Simulation summary

## WS in P-6m2
DFT (LDA) results
volume of the conventional unit cell: 27.72 Å³
number of atoms in the cell: 2